Computed values

When VCo3S4 [P-43m] is calculated with rSCAN, the formation energy is -0.56 eV/atom.